hexagonal Mn2Ru in P63/mmc, hexagonal was studied in DFT-r2SCAN, where its fractional change in magnetic moment per fractional change in volume equals 1.80 and its incompressibility K equals 135 GPa.
Within DFT-HSE06, tetragonal CeLaLi2O2Se2 in P4mm, tetragonal is found to have a calculated direct gap Eg^dir of 2.97 eV.
Within DFT-r2SCAN, K3ScCr2S6 in C2/m is found to have an electron effective mass at 14° from the a axis of 1.8 m_0, an electron effective mass along [010] of 2.6 m_0 and an electron mass 14° off the ab-plane normal of 4.4 m_0.
tetragonal GeHf2 in I4/mcm, tetragonal (+3% uniaxial strain along [110]) was studied in DFT-r2SCAN, where its DOS within ~0.2 eV of EF equals 0.377 states/eV per atom and its uniaxial stress (+ tensile, − compressive) equals 6.048 GPa.
Within DD-RSH-CAM with spin-orbit coupling, triclinic BaCa2O9Si3 in P-1, triclinic is found to have a calculated VBM–CBM gap of 8.69 eV.
Within r2SCAN+rVV10, monoclinic AgCdGaS3 in Cm, monoclinic is found to have a shear modulus of 16 GPa and an elastic modulus (E) of 45 GPa.
Within r2SCAN + SOC, rhombohedral FHKRb in R3m, rhombohedral is found to have a valence-band spin splitting of 15 meV and a conduction-band spin splitting of 0.00 meV.
Within DFT-r2SCAN, orthorhombic IrMn3 in Pmmn, orthorhombic is found to have a L* value of 77, a color coordinate a* of 1, a CIELAB b* of 0.00 and a chroma (C*ab) of 1.
tetragonal Cd2F7K2Tl in I4/mmm, tetragonal was studied in DFT-r2SCAN, where its average QTAIM atomic volume of K equals 20.8 Å3, its average QTAIM atomic volume of Tl equals 28.4 Å3, its average QTAIM atomic volume of Cd equals 13.5 Å3 and its average QTAIM atomic volume of F equals 16.1 Å3.
Within r2SCAN+rVV10, Im-3m Fe(100) on Pm-3m NdHg(100) is found to have an ideal work of separation of 2.47 J m-2, a shortest film–substrate distance of 2.64 Å and a contact potential difference (CPD) of 0.64 eV.
Within DFT-HSE06, Ga3AlP2N2 in Amm2 is found to have a calculated smallest valence-to-conduction band gap at the same k-point of 0.427 eV.
Germanium on the arsenic site in orthorhombic As2GeK2 in Ibam, orthorhombic was studied in r2SCAN+rVV10 with HSE06 band edges, where its zero-phonon line for hole capture in charge state -1 equals 0.95 eV, its Franck–Condon relaxation energy on hole trapping by the -1 charge state equals 0.22 eV, its mean energy of the phonons coupled to hole capture by a centre of charge -1 equals 23 meV, its Huang–Rhys factor (lower bound) for hole capture in the -1 charge state equals 9.5, its ΔEb (classical, nonradiative hole capture, q = -1) equals 0.62 eV and its PL peak position for radiative hole capture by the -1 charge state equals 0.73 eV.